Simulation summary

Task: estimate the r2SCAN result for ScF3 (P3121).
Answer: cell volume V 152.4 Å³ and number of atoms in the cell 12